Task: estimate the HSE06, as a correction to r²SCAN result for the (11-1) surface of LaYO2(O2) (space group Cm).
Answer: surface EA (HSE06) 0.82 eV and surface IP (HSE06, most stable facet) 6.25 eV